DFT results

* post-perovskite calcium iridate: r2SCAN average net Bader charge per Ca atom 1.59 e, average net Bader charge per Ir atom 1.69 e, average net Bader charge per O atom -1.09 e
* CuNi2Fe3(PO4)6 in R3: r2SCAN+U average net Bader charge per Cu atom 1.60 e, average net Bader charge per Ni atom 1.48 e, average net Bader charge per Fe atom 2.07 e, average net Bader charge per P atom 3.90 e, average net Bader charge per O atom -1.42 e
* TiAu3Al2 in P6_3/mmc: r2SCAN average net Bader charge per Ti atom 1.43 e, average net Bader charge per Au atom -1.64 e, average net Bader charge per Al atom 1.74 e
* BaAg2Pa2S7 in I4/mmm: r2SCAN+rVV10 average net Bader charge per Ag atom 0.46 e, average net Bader charge per Ba atom 1.58 e, average net Bader charge per Pa atom 2.33 e, average net Bader charge per S atom -1.02 e
* SrScAu2 in Fm-3m: r2SCAN average net Bader charge per Sr atom 1.33 e, average net Bader charge per Sc atom 1.57 e, average net Bader charge per Au atom -1.45 e
* HfPdAu6 in C2/m: r2SCAN average net Bader charge per Hf atom 1.98 e, average net Bader charge per Pd atom 0.04 e, average net Bader charge per Au atom -0.34 e
* C5H15Cl2NPW in P-1: r2SCAN+rVV10 average net Bader charge per N atom -1.18 e, average net Bader charge per H atom 0.07 e, average net Bader charge per W atom 1.41 e, average net Bader charge per C atom -0.35 e, average net Bader charge per P atom 1.77 e, average net Bader charge per Cl atom -0.67 e
* trigonal dititanium carbide in R-3m: r2SCAN average net Bader charge per Ti atom 1.11 e, average net Bader charge per C atom -2.23 e